SrSeO4 (P21/c), N on O's site, site 4e at 0.33 0.61 0.02, in equilibrium with the phases into which the crystal would decompose; r²SCAN with HSE06 band edges (remark: further charges may be stable); formation energy with Fermi level at valence band top (charge +2) 0.86 eV; formation energy with Fermi level at valence band top (charge +1) 2.25 eV; formation energy with Fermi level at valence band top (charge 0) 4.53 eV; formation energy with Fermi level at valence band top (charge -1) 7.86 eV
CdGa4P4S (R3m), Ga-on-Cd antisite; HSE; transition level above valence band (+1/-1) 2.07 eV; transition level below conduction band (+1/-1) 0.29 eV
C9H12N2O2S (P21); r²SCAN+rVV10; electron density of states mass 4.3 m_e; effective density of conduction states at 300 K 2.2e+20 per cm³; distance to the next conduction band 0.23 eV; hole mass 7.0 m_e; hole density of states mass 7.9 m_e; effective density of valence states at 300 K 5.5e+20 per cm³
GeBrAt (P3m1); HSE; calculated widest gap near the Fermi level 2.366 eV; calculated gap between filled and empty levels 2.366 eV
SrGdCuTe3 (Cmcm); r²SCAN+rVV10; mean Bader basin volume (Sr) 20.5 Å³; mean Bader basin volume (Gd) 18.2 Å³; mean Bader basin volume (Cu) 16.3 Å³; mean Bader basin volume (Te) 41.1 Å³
SrMgSi (Pnma); HSE; calculated least direct gap 0.39 eV; calculated band gap with spin-orbit coupling 0.35 eV; calculated least direct gap with spin-orbit coupling 0.37 eV
SrPd3O6 (Cmmm); r²SCAN; interband onset 0.53 eV; sunlight absorbed by an opaque piece 59 %; daylight through a 10 nm film 33 %; width of hyperbolic range 0.00 eV; mean interband ε2 from 800 to 2500 nm 6.6
Ta2Zn3Al (P63/mmc); r²SCAN; field gradient Vzz (Ta) -2.28 ×10²¹ V/m²; field gradient's asymmetry (Ta) 0.00; quadrupole coupling size (Ta) 175 MHz; highest NQR line (Ta) 37.5 MHz; field gradient Vzz (Zn) 3.02 ×10²¹ V/m²; field gradient's asymmetry (Zn) 0.36